DFT-PBEsol predicts that Ga4InAlAg2La2 (Pmm2) has a θ_D from the mean sound velocity of 281.0 K. DFT-PBEsol predicts that Hg3AsClI2 (Pm) has a θ_D from the mean sound velocity of 103.0 K.